DFT results

1. Cu(111) on Sr-ended SrZrO3(101) (orthorhombic perovskite structure): r²SCAN+rVV10 (remark: this method failed a lab check: a work of adhesion's change between two substrates) work of separation 0.980 J/m², work of adhesion (at most twice the metal's surface energy) 0.982 J/m², contact angle 118 degrees
2. P63/mmc Ti(10-10) on P63/mmc Ti2InN(10-10): r²SCAN+rVV10 work of separation 3.06 J/m², shortest distance across 2.20 Å, contact potential 0.10 eV
3. Cd(0001)/BN(0001) (layered boron nitride structure) interface: r²SCAN+rVV10 (remark: this method failed its lab check) work of separation 0.37 J/m², work of adhesion (at most twice the metal's surface energy) 0.37 J/m², contact angle 101 degrees
4. I41/amd Sn(100) on I41/amd YSi2(103): r²SCAN+rVV10 work of separation 1.03 J/m², shortest distance across 2.70 Å, contact potential -0.183 eV
5. hexagonal MgB2(10-11)/orthorhombic FeAl3Si2(110) junction: r²SCAN+rVV10 work of separation 2.53 J/m², shortest distance across 2.13 Å, contact potential -0.788 eV
6. half-Heusler DyNiSb(110)/orthorhombic GeSe(001) junction: r²SCAN+rVV10 work of separation 1.33 J/m², shortest distance across 2.30 Å, interface dipole -1.11 eV
7. Im-3m Mo(110) on I-42m Ag2ZnSnS4(103): r²SCAN+rVV10 (remark: this method failed a lab check: work of separation) work of separation 2.89 J/m²
8. Fm-3m Xe(110) on Pna21 ZnCl2(010): r²SCAN+rVV10 work of separation 0.102 J/m², shortest distance across 3.77 Å, interface dipole -0.182 eV
9. hexagonal TaB2(10-11)/cubic GaP(110) junction: r²SCAN+rVV10 (remark: this method failed a lab check: work of separation) work of separation 1.44 J/m²
10. I4/mmm In(001) on Fm-3m ThN(100): r²SCAN+rVV10 work of separation 1.46 J/m², shortest distance across 3.02 Å, contact potential 1.50 eV
11. monoclinic Co2Al9(101)/A15 Nb3Au(111) junction: r²SCAN+rVV10 work of separation 3.99 J/m², shortest distance across 2.42 Å, contact potential 0.26 eV
12. monoclinic InTaO4(110)/orthorhombic Sc2S3(001) junction: r²SCAN+rVV10 work of separation 0.87 J/m², shortest distance across 2.03 Å, interface dipole 0.05 eV
13. orthorhombic BeSiN2(010)/tetragonal InGaSb2(100) [zincblende (110)] junction: r²SCAN+rVV10 work of separation 0.791 J/m², shortest distance across 1.97 Å, interface dipole 0.202 eV
14. cubic MgS(100)/cubic GaAs(100) junction: r²SCAN+rVV10 work of separation 0.417 J/m², shortest distance across 2.46 Å, interface dipole -1.04 eV
15. tetragonal KAgO(110)/TiO2(101) [P4_2/mnm] junction: r²SCAN+rVV10 work of separation 0.96 J/m², shortest distance across 1.92 Å, interface dipole -3.74 eV
16. hexagonal Ti(0001)/hexagonal Al5C3N(0001) junction: r²SCAN+rVV10 (remark: this method failed a lab check: work of separation) work of separation 2.40 J/m²